First-principles data

Calculations on Sc8FeGa2 in C2/m with DFT (r2SCAN) yield a convex hull distance ΔE_hull of 66 meV per atom, a cohesive energy of 4.12 eV per atom, an electronic DOS g(E_F) of 0.64 per eV per atom, a bare electronic specific heat coefficient γ of 16.6 mJ/(mol K²) and a D_calc of 4.05 g/cm3.

With DFT (r2SCAN), we obtain for Ba12Cu6Al in Im-3 a convex hull distance ΔE_hull of 70 meV per atom, a cohesive energy of 2.70 eV per atom, an electronic DOS g(E_F) of 0.85 per eV per atom, a bare electronic specific heat coefficient γ of 38.2 mJ/(mol K²) and a D_calc of 4.55 g/cm3.

Calculations on La2In5Ge in Pbam with DFT (r2SCAN) yield a convex hull distance ΔE_hull of 29 meV per atom, a cohesive energy of 3.53 eV per atom, an electronic DOS g(E_F) of 0.42 per eV per atom, a bare electronic specific heat coefficient γ of 7.84 mJ/(mol K²) and a D_calc of 7.31 g/cm3.

With DFT (r2SCAN), we obtain for LaPdGa2Al in I-4m2 a convex hull distance ΔE_hull of 89 meV per atom, a cohesive energy of 4.23 eV per atom, an electronic DOS g(E_F) of 0.43 per eV per atom, a bare electronic specific heat coefficient γ of 5.05 mJ/(mol K²) and a D_calc of 6.94 g/cm3.

Calculations on ScTiIr2 in P4/mmm with DFT (r2SCAN) yield a convex hull distance ΔE_hull of 74 meV per atom, a cohesive energy of 6.70 eV per atom, an electronic DOS g(E_F) of 0.88 per eV per atom, a bare electronic specific heat coefficient γ of 8.28 mJ/(mol K²), a D_calc of 12.59 g/cm3 and a spin-orbit-corrected formation energy per atom of -0.953 eV per atom.

With DFT (r2SCAN), we obtain for La3Pd4Zn2 in C2/m a convex hull distance ΔE_hull of 11 meV per atom, a cohesive energy of 4.23 eV per atom, an electronic DOS g(E_F) of 0.62 per eV per atom, a bare electronic specific heat coefficient γ of 13.14 mJ/(mol K²) and a D_calc of 8.10 g/cm3.

With DFT (r2SCAN), we obtain for Li2CaAl2Ge2 in R-3m a convex hull distance ΔE_hull of 17 meV per atom, a cohesive energy of 3.33 eV per atom, an electronic DOS g(E_F) of 0.12 per eV per atom, a bare electronic specific heat coefficient γ of 2.03 mJ/(mol K²) and a D_calc of 3.26 g/cm3.

Calculations on Ni8ZnSi2 in Immm with DFT (r2SCAN) yield a convex hull distance ΔE_hull of 48 meV per atom, a cohesive energy of 4.68 eV per atom, an electronic DOS g(E_F) of 0.55 per eV per atom, a bare electronic specific heat coefficient γ of 14.2 mJ/(mol K²) and a D_calc of 8.13 g/cm3.

With DFT (r2SCAN), we obtain for Sc6Co2Ni in Immm a convex hull distance ΔE_hull of 59 meV per atom, a cohesive energy of 4.44 eV per atom, an electronic DOS g(E_F) of 0.74 per eV per atom, a bare electronic specific heat coefficient γ of 15.57 mJ/(mol K²) and a D_calc of 4.43 g/cm3.

Calculations on W4Al11 in P-1 with DFT (r2SCAN) yield a convex hull distance ΔE_hull of 64 meV per atom, a cohesive energy of 4.89 eV per atom, an electronic DOS g(E_F) of 0.31 per eV per atom, a bare electronic specific heat coefficient γ of 10.9 mJ/(mol K²), a D_calc of 7.26 g/cm3 and a spin-orbit-corrected formation energy per atom of -0.124 eV per atom.

Calculations on ScCoGa2 in Cmcm with DFT (r2SCAN) yield a convex hull distance ΔE_hull of 25 meV per atom, a cohesive energy of 4.11 eV per atom, an electronic DOS g(E_F) of 0.71 per eV per atom, a bare electronic specific heat coefficient γ of 6.72 mJ/(mol K²) and a D_calc of 6.62 g/cm3.

With DFT (r2SCAN), we obtain for full-Heusler MnCo2As a convex hull distance ΔE_hull of 60 meV per atom, a cohesive energy of 4.08 eV per atom, an electronic DOS g(E_F) of 0.28 per eV per atom, a bare electronic specific heat coefficient γ of 2.64 mJ/(mol K²) and a D_calc of 8.72 g/cm3.